DFT results

crystal  space group  theory  remark  result  observed
Na$_{3}$Dy$_{2}$SbTe$_{6}$  C2/m, #12  r2SCAN+rVV10  4f levels left out  energy above hull 4 meV/atom; density 5.71 g/cm³; formation energy with spin-orbit coupling -1.204 eV/atom  -
Li3AlH6  P21/c  DFT (r2SCAN)  -  energy above hull 11 meV/atom; cohesive energy 2.56 eV/atom; density 1.09 g/cm³  Li3AlH6 (R-3): density 1.02 g/cm³
La$_{2}$Mo$_{2}$O$_{9}$  P1, #1  DFT (r2SCAN)  -  energy above hull 18 meV/atom; cohesive energy 6.31 eV/atom; density 5.49 g/cm³  -
K2DySbTe4  P2/m  r2SCAN+rVV10  4f levels left out  energy above hull 3 meV/atom; density 5.18 g/cm³; formation energy with spin-orbit coupling -1.117 eV/atom  -
Pb2CdO2Br2  C2/m  r2SCAN+rVV10  -  energy above hull 0.0 meV/atom; cohesive energy 3.58 eV/atom; density 7.46 g/cm³; formation energy with spin-orbit coupling -1.192 eV/atom  -
CsBiF$_{4}$  Cmcm, #63  DFT (r2SCAN)  -  energy above hull 43 meV/atom; cohesive energy 3.81 eV/atom; density 4.85 g/cm³; formation energy with spin-orbit coupling -2.629 eV/atom  -
Ba$_{6}$Tc$_{3}$O$_{14}$  P3, #143  DFT (r2SCAN)  -  energy above hull 80 meV/atom; cohesive energy 5.50 eV/atom; density 5.35 g/cm³  -
Zn$_{3}$BeO$_{4}$  Pmn2$_{1}$, #31  DFT (r2SCAN)  -  energy above hull 23 meV/atom; cohesive energy 4.40 eV/atom; density 5.41 g/cm³  -
C18H26CuN4O4S2  P-1  r2SCAN+rVV10  -  energy above hull 198 meV/atom; cohesive energy 4.57 eV/atom; density 1.68 g/cm³  -
Li$_{3}$Mg$_{2}$PuO$_{6}$  C2/m, #12  DFT (r2SCAN)  -  energy above hull 52 meV/atom; cohesive energy 5.03 eV/atom; density 5.57 g/cm³; formation energy with spin-orbit coupling -2.695 eV/atom  -
Bi6MgNb3O18  P1  DFT (r2SCAN)  -  energy above hull 24 meV/atom; cohesive energy 5.09 eV/atom; density 7.90 g/cm³; formation energy with spin-orbit coupling -1.921 eV/atom  -
BaLaBr$_{5}$  C2/c, #15  r2SCAN+rVV10  -  energy above hull 13 meV/atom; cohesive energy 4.38 eV/atom; density 5.06 g/cm³  -
Gd2GeCl2  P-3m1  r2SCAN+rVV10  -  energy above hull 0.0 meV/atom; cohesive energy 4.96 eV/atom; density 5.67 g/cm³  -
BaAg$_{2}$GeF$_{8}$  P2/m, #10  DFT (r2SCAN)  -  energy above hull 87 meV/atom; cohesive energy 4.10 eV/atom; density 5.22 g/cm³  -
Li$_{4}$Mn$_{5}$O$_{10}$  P$\bar{1}$, #2  r2SCAN+U  -  energy above hull 37 meV/atom; density 4.22 g/cm³  -
Na$_{2}$PbNpI$_{8}$  P2/m, #10  r2SCAN+U  -  energy above hull 55 meV/atom; density 4.82 g/cm³  -
Ca$_{2}$Ag$_{3}$AsO$_{6}$  C2/m, #12  DFT (r2SCAN)  -  energy above hull 62 meV/atom; cohesive energy 4.34 eV/atom; density 5.50 g/cm³  -
TlPd(SO$_{4}$)$_{2}$  P$\bar{1}$, #2  DFT (r2SCAN)  -  energy above hull 17 meV/atom; cohesive energy 4.08 eV/atom; density 4.94 g/cm³; formation energy with spin-orbit coupling -1.160 eV/atom  -
ZnSrBaP2  Cmc21  r2SCAN+rVV10  -  energy above hull 0.0 meV/atom; cohesive energy 3.71 eV/atom; density 4.41 g/cm³  -
Na2Mn(AsO4)(CO3)  P21/m  r2SCAN+U  -  energy above hull 0.0 meV/atom; density 3.13 g/cm³  -
RbTeF$_{5}$  Pnma, #62  DFT (r2SCAN)  -  energy above hull 0.0 meV/atom; cohesive energy 3.64 eV/atom; density 4.12 g/cm³; formation energy with spin-orbit coupling -2.566 eV/atom  -
LaCeI$_{5}$  P2$_{1}$/m, #11  r2SCAN+rVV10  -  energy above hull 0.0 meV/atom; cohesive energy 3.95 eV/atom; density 5.42 g/cm³; formation energy with spin-orbit coupling -1.666 eV/atom  -
LiBaErS$_{3}$  Cmcm, #63  DFT (r2SCAN)  4f levels left out  energy above hull 0.0 meV/atom; density 4.84 g/cm³  -
Fr2TlLaI6  Fm-3m  r2SCAN+rVV10  -  energy above hull 64 meV/atom; density 4.87 g/cm³; formation energy with spin-orbit coupling -1.477 eV/atom  -